First-principles data

Pt-Cu compound PtCu3 [No. 12]; N12; V/N 13 Å3/atom
TiRhAgAl [I-4m2]; HSE12s (remark: doubtful: the cell is unstable against strain in DFT); C11 125.3 GPa; C12 211.3 GPa; C13 136.5 GPa; C33 219.4 GPa; C44 16.62 GPa